DFT results

1. Sr2CuO4 (strontium copper oxide) [I4/mmm], 8 GPa: PBEsol+DMFT Sommerfeld constant 1.995 mJ/(mol K²)